Computed values

r²SCAN predicts that Lu2ZrO5 in Cmcm has a volume of 14.9 Å³/atom.